Crystal	Method	Result
I41/amd WB(001)/Pbcn Mo2C(111)	r²SCAN+rVV10	W_sep 4.21 J/m2; d_min (film–substrate) 2.12 angstrom; CPD 0.511 eV
Pm-3m RbHgF3(110)/I-42d CuGaSe2(110)	r²SCAN+rVV10	W_sep 0.952 J/m2; d_min (film–substrate) 1.82 angstrom; dipole-induced potential shift at the interface 0.136 eV
Im-3m Li(100)/Fm-3m Co2MnGa(111), coincidence cell 3	r²SCAN+rVV10	W_sep 2.40 J/m2; d_min (film–substrate) 2.36 angstrom; CPD -1.14 eV
P-4m2 AlInP2(100) [zincblende (110)]/I4/mmm Ba4As2O(001)	r²SCAN+rVV10	W_sep 0.856 J/m2; d_min (film–substrate) 2.56 angstrom; dipole-induced potential shift at the interface 1.95 eV
P-421c Pd4S(100) on Pbcn FeAl3Si2(001)	r²SCAN+rVV10	W_sep 4.80 J/m2; d_min (film–substrate) 2.28 angstrom; CPD 0.40 eV
Fm-3m CaO(100) on P212121 BaSiO3(001)	r²SCAN+rVV10	W_sep 0.567 J/m2; d_min (film–substrate) 2.42 angstrom; dipole-induced potential shift at the interface 0.544 eV
F-43m YNiBi(110)/P42/mnm SnO2(100)	r²SCAN+rVV10	W_sep 1.81 J/m2; d_min (film–substrate) 2.00 angstrom; dipole-induced potential shift at the interface -2.05 eV
Fm-3m NaCl(110)/P-43m Cu3VSe4(110), coincidence cell 2	r²SCAN+rVV10	W_sep 0.622 J/m2; d_min (film–substrate) 2.21 angstrom; dipole-induced potential shift at the interface -0.394 eV
Cm AlGa3N4(010) [wurtzite (11-20)]/P63mc GaN(11-20)	r²SCAN+rVV10	W_sep 4.43 J/m2; d_min (film–substrate) 1.89 angstrom; dipole-induced potential shift at the interface -0.218 eV
Pm-3m ScPt3(110)/P63/mmc PdTe(10-10)	r²SCAN+rVV10	W_sep 2.48 J/m2; d_min (film–substrate) 2.78 angstrom; CPD -0.17 eV
R-3m As(0001)/Fm-3m Cu(111)	r²SCAN+rVV10	W_sep 1.41 J/m2; d_min (film–substrate) 2.34 angstrom; CPD -0.424 eV
Cmce KO(110) on P42/mnm SnO2(100)	r²SCAN+rVV10	W_sep 1.04 J/m2; d_min (film–substrate) 2.15 angstrom; dipole-induced potential shift at the interface -4.31 eV
Fm-3m TbAs(100)/P63/mmc Ru(10-10)	r²SCAN+rVV10	W_sep 3.19 J/m2; d_min (film–substrate) 2.39 angstrom; CPD -0.870 eV
F-43m CdTe(110) on Pnma LaFeO3(100)	r²SCAN+rVV10	W_sep 0.59 J/m2; d_min (film–substrate) 2.22 angstrom; dipole-induced potential shift at the interface 0.36 eV
P63/mmc TaS2(0001) on Fm-3m ScB12(111)	r²SCAN+rVV10	W_sep 1.52 J/m2; d_min (film–substrate) 1.90 angstrom; CPD 1.04 eV
Os(0001) bonded to B-ended NbB2(0001)	r²SCAN+rVV10	W_sep 4.75 J/m2; min(W_sep, 2γ_metal) 4.75 J/m2; contact angle 72 degrees; interface distance d_int 1.92 angstrom
Nb(110) bonded to Ta2C(01−11)	r²SCAN+rVV10	W_sep 4.21 J/m2; min(W_sep, 2γ_metal) 4.21 J/m2; contact angle 45.7 degrees; interface distance d_int 2.16 angstrom
Fm-3m RbCl(100) on R-3c GaF3(10-11), fit 2	r²SCAN+rVV10	W_sep 0.538 J/m2; d_min (film–substrate) 2.20 angstrom; dipole-induced potential shift at the interface -1.66 eV
I4/mmm Rb2HgO2(101)/Pnma YF3(111)	r²SCAN+rVV10	W_sep 0.819 J/m2; d_min (film–substrate) 2.11 angstrom; dipole-induced potential shift at the interface -1.64 eV
I-42d CuGaS2(101)/P63/mmc MoTe2(0001)	r²SCAN+rVV10	W_sep 0.271 J/m2; d_min (film–substrate) 2.67 angstrom; dipole-induced potential shift at the interface 0.486 eV
P63/m Ba4Ta2O9(0001)/P-3m1 SnS2(0001)	r²SCAN+rVV10	W_sep 0.255 J/m2; d_min (film–substrate) 3.33 angstrom; dipole-induced potential shift at the interface -1.56 eV
Fm-3m TbAs(100) on Fm-3m PaAs(100)	r²SCAN+rVV10	W_sep 2.20 J/m2; d_min (film–substrate) 2.88 angstrom; CPD 0.674 eV
Fm-3m K2Te(111)/P3121 AlPO4(0001)	r²SCAN+rVV10	W_sep 0.881 J/m2; d_min (film–substrate) 2.52 angstrom; dipole-induced potential shift at the interface -2.62 eV
K(110) on Sn-ended Ti2SnC(0001) (211 MAX structure)	r²SCAN+rVV10	W_sep 1.25 J/m2; min(W_sep, 2γ_metal) 0.265 J/m2; contact angle 0 degrees; interface distance d_int 2.90 angstrom